With Boltzmann equation in r2SCAN, we obtain for monoclinic Cs<sub>5</sub>Cu<sub>2</sub>P<sub>4</sub>Ta (P2<sub>1</sub>/c) (temperature: 300) a mean width of the phonons, as a share of their frequency, in r2SCAN at 300 K of 8.7 %.
Calculations on monoclinic Ba<sub>8</sub>CaO<sub>18</sub>Te<sub>3</sub> (C2/c) (temperature: 300) with Boltzmann equation in r2SCAN yield a mean width of the phonons, as a share of their frequency, in r2SCAN at 300 K of 3.9 % and a share of the lattice thermal conductivity that is tunnelling between modes in r2SCAN at 300 K of 54 %.